First-principles data

Q: What does HSE06 give for a substitutionally disordered alloy of InTa$_{0.35}$Nb$_{0.65}$O$_{4}$ (space group P2/c, monoclinic)?
A: The theoretical band gap in the presence of spin-orbit coupling is 4.91 eV, the theoretical minimum direct band gap is 5.07 eV and the theoretical band gap bowing parameter is 0.36 eV.

Task: estimate the HSE06 result for a substitutionally disordered alloy of CuGaTe$_{0.5}$S$_{1.5}$ (space group I$\bar{4}$2d, tetragonal).
Answer: theoretical band gap in the presence of spin-orbit coupling 1.53 eV

Q: What does r2SCAN give for Sc$_{3}$PtGa$_{2}$Al$_{3}$ (space group P$\bar{6}$2m, hexagonal)?
A: The theoretical band gap in the presence of spin-orbit coupling is 0.00 eV.

Q: What does HSE06 give for a substitutionally disordered alloy of AgAlTe$_{1.25}$S$_{0.75}$ (space group I$\bar{4}$2d, tetragonal)?
A: The theoretical band gap in the presence of spin-orbit coupling is 1.87 eV.

Task: estimate the r2SCAN result for CrPd$_{4}$Pt (space group Pmmm, orthorhombic).
Answer: theoretical band gap in the presence of spin-orbit coupling 0.00 eV

Task: estimate the HSE06 result for Y$_{8}$AgSc$_{7}$O$_{16}$(O$_{2}$)$_{8}$ (space group Cm, monoclinic).
Answer: theoretical band gap in the presence of spin-orbit coupling 1.10 eV

Q: What does r2SCAN+rVV10 give for K$_{2}$CrSb$_{2}$S$_{6}$ (space group C2/m, monoclinic)?
A: The theoretical band gap in the presence of spin-orbit coupling is 0.00 eV.

Q: What does r2SCAN+rVV10 give for Cs8Au3Br4Cl (space group R-3m)?
A: The theoretical band gap in the presence of spin-orbit coupling is 3.30 eV.

Task: estimate the HSE06 result for Bi$_{3}$FeCr$_{2}$O$_{12}$ (space group C2/c, monoclinic).
Answer: theoretical band gap in the presence of spin-orbit coupling 2.83 eV

Task: estimate the r2SCAN result for Nb6W (space group R-3).
Answer: theoretical band gap in the presence of spin-orbit coupling 0.00 eV

Task: estimate the r2SCAN result for SrAuSi$_{3}$ (space group I4mm, tetragonal).
Answer: theoretical band gap in the presence of spin-orbit coupling 0.00 eV
As measured, SrAuSi3 (I4mm) has a band gap of 0 eV (BaNiSn3 type, a metal, no gap).

Q: What does HSE06 give for Li$_{4}$Zn$_{27}$TeO$_{32}$ (space group P$\bar{4}$, tetragonal)?
A: The theoretical band gap in the presence of spin-orbit coupling is 1.69 eV.

Q: What does HSE06 give for Y2ZrTe4 (space group C2/m)?
A: The theoretical band gap in the presence of spin-orbit coupling is 0.00 eV.

Q: What does r2SCAN+rVV10 give for Li$_{2}$MgUTe$_{4}$ (space group P2/m, monoclinic)?
A: The theoretical band gap in the presence of spin-orbit coupling is 0.00 eV.

Q: What does HSE06 give for WC-type hafnium monosulfide?
A: The theoretical band gap in the presence of spin-orbit coupling is 0.00 eV.

Q: What does HSE06 give for Tl$_{4}$SmY$_{3}$S$_{8}$ (space group R$\bar{3}$m, rhombohedral) (remark: 4f levels left out)?
A: The theoretical band gap in the presence of spin-orbit coupling is 1.92 eV.